Simulation summary

When tetragonal PbTiO3 (space group P4mm, #99) is calculated with PBE (remark: doubtful: it relaxed to a cell whose proportions differ from the given one's by over 8%), the volume of the conventional unit cell is 70.28 Å³ and the number of atoms in the cell is 5.
When GeSiCSn (space group P3m1, #156) is calculated with MACE-MPA-0 (machine-learned potential), the volume of the conventional unit cell (8 atoms) is 150.8 Å³.
When VPd5As (space group P4/mmm, #123) is calculated with r2SCAN, the volume of the conventional unit cell (7 atoms) is 108.6 Å³.
We ran SevenNet-l3i5+D3(BJ) (machine-learned potential) on Sr2TeBr2 (space group R-3m, #166) and found that its volume of the conventional unit cell (hexagonal axes) is 544.9 Å³, its number of atoms in the cell is 15 and its volume per atom is 36.33 Å³.